With r²SCAN, we obtain for the Pd$_3$In$_7$ intermetallic a volume change relative to the constituent elements of -6.39 %, a formation enthalpy ΔH$_f$ of -448 kJ/mol and a signed distance to the convex hull of competing phases (negative if stable) of -42 kJ/mol.
Calculations on Cu2Al3 with Pd on 2 of 8 Cu sites and In on 2 of 12 Al sites with r²SCAN yield a volume change relative to the constituent elements of 0.46 %, a formation enthalpy ΔH$_f$ of -0.3056 eV/atom and a signed distance to the convex hull of competing phases (negative if stable) of 0.0404 eV/atom.